DFT results

When cubic Cs7KF8 in Fm-3m, cubic is calculated with PET-MAD-S 1.6+D3(BJ) (machine-learned potential), the unit cell volume is 1650 Å³, the number of formula units Z is 4 and the volume per atom is 25.78 Å³. We ran r2SCAN on tetragonal Nd8HgS9F8 in I4/mmm, tetragonal and found that its unit cell volume (Z = 2) is 955.8 Å³ and its volume per atom is 18.38 Å³. We ran r2SCAN on orthorhombic Nb2Ni3Se8 in Pbam, orthorhombic and found that its unit cell volume is 561.3 Å³, its number of atoms in the cell is 26 and its volume per atom is 21.59 Å³. We ran PBEsol on Mg4Si3GeP2As6 in P1 and found that its unit cell volume is 367.6 Å³ and its number of atoms in the cell is 16.